DFT results

Cu3IrIn8 in Pm-3m by HISS -> volume of the unit cell (12 atoms) 252.0 Å³
Ni7Co2 in P-31m, No. 162 by EAM (force field) -> unit-cell volume (9 atoms) 98.60 Å³
Al6Co5 in Immm, No. 71 by r2SCAN -> cell volume V 268.2 Å³, number of atoms in the cell 22, volume per atom 12.19 Å³
Zn2SSe in P3m1, No. 156 by BLYP -> unit cell volume 93.87 Å³, number of formula units Z 1
rock-salt rubidium chloride by vdW-DF2 -> volume of the unit cell 289.7 Å³, number of atoms in the cell 8
Ta3Se2 in I4/mmm, No. 139 by vdW-DF3-opt2 -> unit cell volume 193.2 Å³, number of formula units Z 2
Mg2AsSbO6 in R-3, No. 148 by r2SCAN+D3(BJ) -> volume of the conventional unit cell (hexagonal axes, 30 atoms) 348.2 Å³
MoNbCo2S6 in R-3m, No. 166 by r2SCAN+rVV10 -> unit cell volume (hexagonal axes, 240 atoms) 3902 Å³
CdSnAs2 (cadmium tin arsenide) in Ama2, No. 40 by r2SCAN+D3(BJ) -> unit cell volume (Z = 8) 898.0 Å³
PdLi2Ge in F-43m, No. 216 by r2SCAN+rVV10 -> unit cell volume (16 atoms) 216.2 Å³
cubic perovskite CsCaCl3 in Pm-3m by PET-OMat-S (machine-learned potential) -> cell volume (Z = 1) 163.5 Å³, volume per atom 32.70 Å³
CoLaGe2 in Cmcm, No. 63 by r2SCAN -> conventional cell volume 307.0 Å³, number of atoms in the cell 16
WIr2TaO8 in Cmm2, No. 35 by PBEsol -> volume of the unit cell (24 atoms) 267.7 Å³
Ti2CaBaO6 in Fm-3m, No. 225 by rigid-ion Morse (force field) -> conventional cell volume (40 atoms) 486.3 Å³
ordered Sc0.5Ga0.5N in P4/mmm, No. 123 by LDA -> unit cell volume 40.87 Å³, number of atoms in the cell 4
GaFeKF6 in C2/c, No. 15 by r2SCAN+U -> volume of the conventional unit cell 556.2 Å³, number of atoms in the cell 36, volume per atom 15.45 Å³
Ag2CdGeS2Se2 in Fmm2 by PBEsol -> unit cell volume 766.4 Å³, number of formula units Z 4
LiAsO2 (lithium metaarsenite) in P4/nmm, No. 129 by r2SCAN -> unit cell volume 89.23 Å³, number of formula units Z 2, volume per atom 11.15 Å³
TiGe2O6 in P-31m, No. 162 by r2SCAN -> cell volume 86.61 Å³, number of atoms in the cell 9
Sn2Ni3Ag2 in C2/m, No. 12 by PBEsol -> volume of the unit cell (14 atoms) 233.2 Å³
HfOSe in P4/nmm, No. 129 by PBEsol -> volume of the unit cell (Z = 2) 85.82 Å³, volume per atom 14.30 Å³
rhombohedral perovskite potassium niobate by LAK -> unit cell volume (hexagonal axes, Z = 3) 200.8 Å³
ZnIr2Mo in Cmmm, No. 65 by PBEsol -> unit cell volume (8 atoms) 112.3 Å³
RuNi2Na3O6 in C2/m, No. 12 by r2SCAN+U -> volume of the conventional unit cell (Z = 2) 251.8 Å³